DFT results

DFT (r2SCAN) run on monoclinic Cl3H2Tl (C2/c, monoclinic) finished: electron band mass = 0.80 m0
hybrid DFT (HSE06) run on monoclinic B2Ge2H12N2 (P2_1/c, monoclinic) finished: electron band mass = 0.73 m0
r²SCAN+rVV10 run on RbNaPaS3 (P21/m) finished: electron band mass = 13.00 m0
DFT (r2SCAN) run on rhombohedral Al6As5Sb (R3, rhombohedral) (remark: doubtful) finished: electron band mass = 0.30 m0
DFT (r2SCAN) run on tetragonal K2O7PbTa2 (I4/mmm, tetragonal) finished: electron band mass = 0.48 m0
hybrid DFT (HSE06) run on MgAg2SiS2Se2 (C2) finished: electron band mass = 0.21 m0
DFT (r2SCAN) run on monoclinic ClF5Rb3Rh (Cm, monoclinic) (remark: doubtful) finished: electron band mass = 4.92 m0
DFT (PBEsol) run on trigonal Al3As2InP2 (P3m1, trigonal), uniaxially strained by -1.5% along [11-20] finished: electron band mass = 0.36 m0
DFT (r2SCAN) run on rhombohedral F6FrSe (R-3m, rhombohedral) finished: electron band mass = 6.80 m0
DFT (r2SCAN) run on orthorhombic ZrTiO4 (zirconium titanate) (Pmmm, orthorhombic), uniaxially strained by -1.2% along [010] (remark: doubtful) finished: electron band mass = 0.96 m0
r²SCAN+U run on tetragonal CsF6FeRb (I-4m2, tetragonal) finished: electron band mass = 4.70 m0
HLE17 run on orthorhombic InN4ScY2 (Cmmm, orthorhombic) finished: electron band mass = 0.34 m0
r²SCAN+rVV10 run on orthorhombic C5H9N2O8Sm (C222_1, orthorhombic) finished: electron band mass = 6.70 m0
DFT (r2SCAN) run on monoclinic HgMnO2Se2Sr2 (Cm, monoclinic) finished: electron band mass = 0.23 m0
hybrid DFT (HSE06) run on monoclinic BeP2 (beryllium diphosphide) (P2_1/c, monoclinic), under an applied pressure of 5 GPa (remark: doubtful) finished: electron band mass = 0.39 m0
DFT (LDA) run on tetragonal calcium titanate, under uniaxial strain of +2.4% in the [100] direction, other dimensions fixed (remark: doubtful) finished: electron band mass = 0.84 m0
rev-vdW-DF2 run on trigonal Cu3VO4 (copper(I) vanadate) (P-3m1, trigonal) (remark: doubtful) finished: electron band mass = 4.18 m0
r²SCAN+U run on monoclinic FrI6U (C2, monoclinic) finished: electron band mass = 14.00 m0
HSE06+D3(BJ) run on monoclinic Ba2Br7Ca2I (Cm, monoclinic) finished: electron band mass = 0.56 m0
WC run on monoclinic Cs2InO4Tl (P2/m, monoclinic) finished: electron band mass = 0.28 m0
HISS run on cubic Ag3P (silver phosphide) (Pm-3m, cubic) finished: electron band mass = 0.29 m0
DFT (r2SCAN) run on Ba2CrHO3 (Immm) finished: electron band mass = 0.66 m0
DFT (r2SCAN) run on rhombohedral GeMg3O7Zn3 (R3m, rhombohedral) (remark: doubtful) finished: electron band mass = 0.86 m0
DFT (r2SCAN) run on Cd2SiTe4 (I-42m) finished: electron band mass = 0.19 m0
r²SCAN+rVV10 run on triclinic C12H10BiCl3N2 (P-1, triclinic) finished: electron band mass = 3.60 m0
r²SCAN+rVV10 run on triclinic C18H14O3 (P-1, triclinic) finished: electron band mass = 2.70 m0
DFT (r2SCAN) run on In8Al2AsPSb8 (C222) finished: electron band mass = 0.03 m0
EV93 run on trigonal Cs2F6LiRh (P-3m1, trigonal), uniaxially strained by +1% along [11-20] (remark: doubtful) finished: electron band mass = 7.41 m0
HSE03 run on HfNiGe (F-43m) finished: electron band mass = 0.48 m0
r²SCAN+rVV10 run on orthorhombic At4LiNa3 (Cmmm, orthorhombic) finished: electron band mass = 0.21 m0
DFT (PBEsol) run on cubic GaO3Y (Pm-3m, cubic), constrained to the LaGaO3 lattice finished: electron band mass = 0.50 m0
DFT (r2SCAN) run on triclinic S28Si5Y12 (P1, triclinic) finished: electron band mass = 2.10 m0